## AgPrAs$_{2}$ [Pnma]
r2SCAN results
formation energy: -0.9 eV/atom

## PuSr$_{2}$O$_{5}$ [C2/c]
HSE06 results
computed band gap: 2.8 eV

## TiGa3 on Ga2AsP(110)
r2SCAN with HSE06 band edges results
remark: this method failed its lab check
electron barrier: 1.07 eV
hole barrier: 0.74 eV

## CrCoI$_{6}$ [C2/c]
r2SCAN+U+rVV10 results
electrons per atom (filled shells, Co 3d): 7.4
band centre from the Fermi level (filled shells, Co 3d): -3.95 eV
electrons per atom (filled shells, Cr 3d): 4.7
band centre from the Fermi level (filled shells, Cr 3d): -2.44 eV
electrons per atom (filled shells, I 5p): 5.3
band centre from the Fermi level (filled shells, I 5p): -2.00 eV

## Zn$_{2}$Cd$_{2}$SeTe$_{3}$ [R3m]
GW (G0W0 from r2SCAN) results
computed smallest direct gap: 1.216 eV

## C7H3F2As [P21/m]
rVV10 results
computed smallest direct gap: 2.329 eV

## NbAu$_{3}$Te$_{4}$ [P$\bar{4}$3m], titanium substituting for niobium (Ti$_\text{Nb}$), in the growth that favours it most
r2SCAN+rVV10 with HSE06 band edges results
formation energy with Fermi level in mid gap: -0.01 eV

## L12 scandium trialuminide, neutral scandium vacancy (V$_\text{Sc}$), 32-atom cell, Sc-rich
rSCAN results
remark: doubtful: it includes the strain energy of another functional's geometry
formation energy: 2.6 eV

## Sc2TeS [P63/mmc]
r2SCAN results
states at Fermi level with spin-orbit coupling: 0.31 per eV per atom

## C$_{15}$H$_{13}$MnNO$_{5}$ [P$\bar{1}$]
r2SCAN+rVV10 results
volume: 10 Å³/atom

## AuAgBa$_{4}$ [C2/c]
r2SCAN+rVV10 results
energy above hull: 57 meV/atom
cohesive energy: 2.94 eV/atom
density: 4.84 g/cm³
formation energy with spin-orbit coupling: -0.286 eV/atom

## magnesium thioaluminate [Pnma], sulfur on the aluminum site (S$_\text{Al}$), site 4c at 0.41 0.25 0.91, in the growth that favours it most
r2SCAN with HSE06 band edges results
formation energy with Fermi level in mid gap: 1.88 eV

## TaMnBaN$_{3}$ [P2$_{1}$/c]
r2SCAN results
net magnetic moment: 0.0 μB/atom

## SbAlB$_{2}$P$_{4}$ [P3m1], on the lattice of GaAlB2P4
rVV10 results
density of states within about 0.2 eV of the Fermi level: 0.472 states/eV per atom

## ZrTiS4 [P2/m], +1.5% biaxial strain in the (100) plane
rev-vdW-DF2 results
volume: 21 Å³/atom

## β-zirconium monosilicide
HSE06 + spin-orbit coupling results
undoped conductivity over relaxation time (a, 300 K): 250 ×10¹⁸ per Ω m s
undoped conductivity over relaxation time (a, 600 K): 250 ×10¹⁸ per Ω m s
undoped conductivity over relaxation time (a, 900 K): 250 ×10¹⁸ per Ω m s
undoped conductivity over relaxation time (b, 300 K): 280 ×10¹⁸ per Ω m s
undoped conductivity over relaxation time (b, 600 K): 280 ×10¹⁸ per Ω m s
undoped conductivity over relaxation time (b, 900 K): 280 ×10¹⁸ per Ω m s

## film of trigonal lanthanum oxide (0001) on orthorhombic Cu$_{2}$MgSiS$_{4}$ (110)
r2SCAN+rVV10 with HSE06 band edges results
valence offset (film less substrate): -1.51 eV
conduction offset (film less substrate): 0.656 eV

## PtIr$_{7}$Rh$_{2}$ [P$\bar{1}$]
r2SCAN results
states at Fermi level with spin-orbit coupling: 1.04 per eV per atom
cohesive energy with spin-orbit coupling: 6.04 eV/atom

## InPtBa [C2/m]
r2SCAN results
width of hyperbolic range: 0.00 eV
mean interband ε2 from 800 to 2500 nm: 29

## MgSrSF$_{2}$ [P4mm]
r2SCAN results
electronic permittivity: 3.06
ionic permittivity: 4.49
refractive index: 1.75
birefringence: 0.107
reflectance below the gap: 0.074
electronic polarisability: 8.48 Å³ per formula unit

## CuNb$_{4}$Si [P4/mcc], palladium substituting for copper (Pd$_\text{Cu}$), 1 in 8
PBEsol results
substitution energy: -0.3 eV

## Ni$_{4}$Zr$_{2}$HfSb$_{4}$ [I$\bar{4}$2m]
r2SCAN + spin-orbit coupling results
remark: The undoped crystal's own electrons and holes change the coefficient by 10 μV/K or more up to 10¹⁸ per cm³ at 600 K and up to 10¹⁹ at 900 K, and the second set's often at heavier doping and lower temperature too. Those values, of which some even have their sign reversed, hang on the gap, and on giving electrons and holes the same relaxation time. HSE06 gives these bands a gap of 0.82 eV
undoped conductivity over relaxation time (600 K): 0.0099 ×10¹⁸ per Ω m s
undoped conductivity over relaxation time (900 K): 0.21 ×10¹⁸ per Ω m s

## Au$_{2}$KFrTe$_{2}$ [P$\bar{3}$m1]
MS-B86bl results
volume: 36 Å³/atom

## Zn$_{3}$Rh$_{4}$V [R$\bar{3}$m]
r2SCAN results
states at the Fermi level per eV per atom of its element (V 3d): 0.78
states at the Fermi level per eV per atom of its element (Rh 4d): 0.46
states at the Fermi level per eV per atom of its element (Zn 3d): 0.015